Calculated properties

compound; space group; theory; result
As2O5; P4_12_12, no. 92; DFT (r2SCAN); "unit cell volume 343.6 Å³; number of formula units Z 4; volume per atom 12.27 Å³"
In2BeSi4As8; I-4, no. 82; r2SCAN+rVV10; unit cell volume (Z = 4) 1340 Å³
CuAg15P16N32; I-4, no. 82; r2SCANh; "unit cell volume 1394 Å³; number of formula units Z 2; volume per atom 10.89 Å³"
ZnPb3STe3; Amm2, no. 38; hybrid DFT (HSE06); unit cell volume (Z = 2) 519.5 Å³
NiCoFe2B4; Pm, no. 6; MACE-MPA-0 (machine-learned potential); unit cell volume (8 atoms) 62.43 Å³
B1-MoN; Fm-3m; DFT-PBEsol; "unit cell volume (8 atoms) 78.99 Å³; volume per atom 9.874 Å³"
B2TeO6; P-3, no. 147; DFT (r2SCAN); "unit cell volume 98.82 Å³; number of formula units Z 1"
RuSi2; Fm-3m, no. 225; rSCAN; "unit cell volume 179.0 Å³; number of formula units Z 4"
Nb3SiC; Cmcm, no. 63; DFT-PBEsol; "unit cell volume (Z = 4) 281.9 Å³; volume per atom 14.09 Å³"
CePtN; R-3m; DFT (r2SCAN); "unit cell volume (hexagonal axes) 335.7 Å³; number of atoms in the cell 18"
Ca10AlTi8NbSi10O50; P-1; DFT (r2SCAN); unit cell volume (Z = 1) 920.0 Å³
ZrWS3Se; P3m1; SCAN+rVV10; unit cell volume (6 atoms) 124.7 Å³
VCoSr2O6; Fm-3m, no. 225; DFT (r2SCAN); "unit cell volume 436.2 Å³; number of atoms in the cell 40"
Zr3Ba2O8; C2/m, no. 12; hybrid DFT (HSE06); unit cell volume (Z = 2) 430.2 Å³
Zn4Ni8Ti2ScZr; I4/mmm, no. 139; DFT-PBEsol; "unit cell volume 409.0 Å³; number of formula units Z 2"
Mg3Sb2; P-3m1; DFT-PBE; "unit cell volume (5 atoms) 134.7 Å³; volume per atom 26.94 Å³"
SmHfF7; P21; r2SCAN+rVV10; unit cell volume (18 atoms) 281.5 Å³
IrBaGe3; I4mm, no. 107; MACE-MPA-0 (machine-learned potential); "unit cell volume 219.7 Å³; number of formula units Z 2"
L12 ZrRh3; Pm-3m; optB88-vdW; "unit cell volume 61.84 Å³; number of formula units Z 1"
SnAu3; Fm-3m, no. 225; PET-OMat-S (machine-learned potential); unit cell volume (Z = 4) 316.6 Å³
LiNaCsSb; R3m, no. 160; DFT (r2SCAN); "unit cell volume (hexagonal axes) 463.8 Å³; number of formula units Z 3; volume per atom 38.65 Å³"
Pt2SrBaP2; P-3m1, no. 164; DFT-PBE; "unit cell volume 142.4 Å³; number of formula units Z 1"
In2Ca2SrAs4; C2/m, no. 12; PET-OMat-S (machine-learned potential); unit cell volume (Z = 2) 537.2 Å³
Bi3ScAs4; R-3m, no. 166; r2SCAN+rVV10; unit cell volume (hexagonal axes, Z = 3) 601.9 Å³
ordered Mg0.25Cd0.5Zn0.25Te; I-4, no. 82; r2SCAN+rVV10; unit cell volume (16 atoms) 520.6 Å³
RuYP; P4/nmm, no. 129; DFT-PBEsol; "unit cell volume 105.3 Å³; number of atoms in the cell 6; volume per atom 17.55 Å³"
wolframite-type NbScO4; -; optB86b-vdW; unit cell volume (Z = 2) 142.1 Å³
YCI; C2/m; r2SCAN+rVV10; unit cell volume (12 atoms) 294.6 Å³
Hg3Te2Cl2; I2_13, no. 199; DFT (r2SCAN); "unit cell volume 846.4 Å³; number of atoms in the cell 28"
Pb2HCl5; Cmcm, no. 63; r2SCAN+rVV10; "unit cell volume 1024 Å³; number of atoms in the cell 32"
LiCl; P63mc; PET-OMat-S (machine-learned potential); "unit cell volume 83.54 Å³; number of formula units Z 2"
ScAg3O3; P-1, no. 2; DFT (r2SCAN); "unit cell volume 197.3 Å³; number of formula units Z 2; volume per atom 14.09 Å³"